Calculated properties

CuPd5Mg6 in Immm, No. 71 by DFT-r2SCAN → shear elastic modulus 30.0 GPa, Young's modulus (Y) 81.6 GPa, Poisson's ratio ν 0.36, ρ_calc 6.55 g/cm^3, B 98.3 GPa, universal anisotropy index A^U 5.6
Cu8AlSi2 in Immm by DFT-r2SCAN → real dielectric function ε_1(633 nm) -9.2, imaginary part of the dielectric constant at a wavelength of 633 nm 12
Sn4CoLa2 in Amm2, No. 38 by DFT-r2SCAN → mean atomic spin moment of cobalt including its induced spin density 1.32 μ_B
ZnAu2Pt in I-4m2, No. 119 by DFT-r2SCAN → density of states within about 0.2 eV of the Fermi energy 0.231 states/eV per atom, Fermi velocity averaged over the Fermi surface 11.21 10⁵ m/s, polarization-averaged intraband plasma energy 6.976 eV, in-plane Drude plasma frequency 6.122 eV, Drude plasma frequency for light polarized along c 8.427 eV, orientation-averaged ρλ product 11.54 10⁻¹⁶ Ω m²